Calculated properties

## tetragonal double perovskite Sr2GaSbO6
r2SCAN meta-GGA results
unit cell volume: 243.9 Å³
number of atoms in the cell: 20

## ZnMo8O10 (No. 80)
r2SCAN+U results
volume of the conventional unit cell: 941.6 Å³
number of formula units Z: 4